Calculated properties

| Formula | Symmetry | Functional | Remark | Result |
|---|---|---|---|---|
| FeCo2Ni | P4/mmm | r2SCAN meta-GGA | - | local magnetic moment on Fe 2.98 μ_B; local magnetic moment on Co 1.91 μ_B; local magnetic moment on Ni 0.71 μ_B |
| glassy Hf-Si-Al-Ti-O (cation ratio Hf:Si:Al:Ti = 59:18:15:8) | - | r2SCAN+rVV10 | a learned potential made the glass | mass per unit volume 7.008 g/cc; Young's modulus of elasticity 134.878 GPa; mean cation coordination number 5.652; average bond length 2.001 Å; formation energy per atom -3.470 eV/atom |
| SrCuZnGa2 | I-4m2, tetragonal | r2SCAN meta-GGA | - | mean Sr Bader volume 18.8 Å^3; mean Cu Bader volume 18.0 Å^3; mean Zn Bader volume 18.0 Å^3; mean Ga Bader volume 21.4 Å^3 |
| cubic Laves phase EuPd2 | - | r2SCAN meta-GGA | - | Eu-site Vzz 0.00 ×10²¹ V/m²; Pd-site Vzz -12.1 ×10²¹ V/m²; ηQ(Pd) 0.00; absolute value of the nuclear quadrupole coupling constant of palladium 193 MHz; highest nuclear quadrupole resonance frequency of palladium 58.0 MHz |